DFT results

Zr7Pt3 in P6_3mc by r2SCAN meta-GGA => ε′(633 nm) -3.7, imaginary part of the dielectric function at 633 nm 22
Ba2CmMoO6 in P-1 by r2SCAN+U => size of the spin moment μS per curium atom with spin-orbit interaction included 6.09 Bohr magnetons, Mo spin moment magnitude (with SOC) 0.52 Bohr magnetons
beta-TiCu3 by r2SCAN meta-GGA => C11 292 GPa, C12 99.4 GPa, C13 81.9 GPa, C22 228 GPa, C23 147 GPa, C33 255 GPa
Cs2TlInCl6 in P4/mmm by r2SCAN meta-GGA => ΔEf -1.6 eV atom⁻¹